DFT results

Compound & Space group & Theory & Lowest optical phonon frequency at Γ (imaginary shown as negative) [cm⁻¹] \\
\hline
lanthanum scandium oxide (La$_4$Sc$_2$O) & I4/mmm & DFT (PBEsol) & 56.09 \\